First-principles data

Al4As3P (P-43m) by DFT-PBEsol -> cell volume 178.0 Å³, number of formula units Z 1
Nb2CaSrO6 (Pmn21) by DFT-PBEsol -> conventional cell volume (20 atoms) 250.2 Å³
Au2Ag2TeSe (Cmm2) by optB88-vdW -> cell volume 313.2 Å³, number of formula units Z 2
GaZnAsS (R3m) by HSE06+D3 -> unit cell volume (hexagonal axes) 248.9 Å³, number of formula units Z 3
W2HfCN2 (P3m1) by DFT-PBEsol -> unit cell volume 63.63 Å³, number of atoms in the cell 6, volume per atom 10.60 Å³
AlZr4C3 (P63/mmc) by DFT (LDA) -> unit cell volume 234.2 Å³, number of formula units Z 2, volume per atom 14.64 Å³
B3Al2P2Sb3 (R3m) by PET-MAD-S 1.6 (machine-learned potential) -> unit cell volume (hexagonal axes, Z = 3) 571.9 Å³, volume per atom 19.06 Å³
SnCu2BaSe4 (Ama2) by PET-OMAD-S (machine-learned potential) -> volume of the conventional unit cell (Z = 4) 823.5 Å³
h-BN (P63/mmc) by rev-vdW-DF2 -> cell volume V (Z = 2) 35.98 Å³, volume per atom 8.994 Å³
PtLi2Sb (F-43m) by DFT (r2SCAN) -> unit cell volume 251.2 Å³, number of formula units Z 4, volume per atom 15.70 Å³
SnTiS2 (P63/mmc) by DFT (r2SCAN) -> unit cell volume (Z = 2) 168.4 Å³, volume per atom 21.05 Å³
Fe4La2SrBa5O15 (Cc) by r2SCAN+U -> cell volume (108 atoms) 1711 Å³